Computed values

Sr$_{6}$Sn$_{2}$NS in Fm$\bar{3}$m was studied in r2SCAN+rVV10, where its bulk modulus equals 42 GPa.
Within DFT (PBEsol), a neutral F vacancy defect in a sheet of ZrP$_{2}$O$_{6}$F$_{2}$ (33-atom cell) (remark: doubtful) is found to have an electron affinity of 4.8 eV.
Experimentally, Al on AlN has a Schottky barrier for electrons of 1.76 eV (film). the Al(111)–wurtzite-structured AlN(11$\bar{2}$0) interface was studied in r2SCAN+rVV10 with HSE06 band edges, where its electron barrier equals 2.32 eV.
Within HSE06+BSE, HfTiGe$_{2}$O$_{8}$ in I$\bar{4}$ (-0.8% biaxial strain in the (001) plane) is found to have a binding energy of the lowest direct exciton of 0.779 eV, an energy of the lowest bright exciton of 3.627 eV, a reflectance at 589 nm of 15.06 % and a refractive index at 589 nm of 2.268.
Within DFT (r2SCAN), TlCaO$_{2}$Cl in P2$_{1}$/m is found to have an energy above hull of 55 meV/atom, a cohesive energy of 4.05 eV/atom, a density of 4.88 g/cm³ and a formation energy with spin-orbit coupling of -1.803 eV/atom.
intermetallic Ti$_{5}$AgZn$_{6}$ in Immm was studied in DFT (r2SCAN) (remark: metallic, and in good metals electrons carry most of the heat), where its bulk over shear modulus equals 2.27, its longitudinal sound speed equals 5.18 km/s, its transverse sound speed equals 2.73 km/s, its mean sound speed equals 3.05 km/s, its Debye temperature equals 365 K and its minimum lattice thermal conductivity equals 0.96 W/(m K).
BaGa4O7 in Pmn21 was studied in DFT (r2SCAN), where its electron density of states mass equals 0.36 m_e, its effective density of conduction states at 300 K equals 5.4e+18 per cm³, its distance to the next conduction band equals 1.01 eV, its hole mass equals 5.0 m_e, its hole density of states mass equals 6.3 m_e and its effective density of valence states at 300 K equals 4e+20 per cm³.
Ta$_{3}$PoI$_{7}$ in P3m1 was studied in r2SCAN+rVV10, where its mean Bader charge (Ta) equals 1.23 e, its mean Bader charge (Po) equals -0.35 e and its mean Bader charge (I) equals -0.48 e.